Calculated properties

Q: What does r2SCAN+U give for CrWO4 [Pc]?
A: The effective mass of electrons at an angle of 19° to [101] is 1.1 m_e, the effective mass of electrons at an angle of 13° to [10−1] is 1.5 m_e and the electron effective mass me* along the b direction is 2.9 m_e.

Task: estimate the r²SCAN result for NaCm(SeO4)2 [P-1, no. 2].
Answer: effective mass of electrons at an angle of 21° to [110] 0.50 m_e, electron mass 7° off the c-axis 0.57 m_e and effective mass of electrons at an angle of 15° to [1−10] 0.60 m_e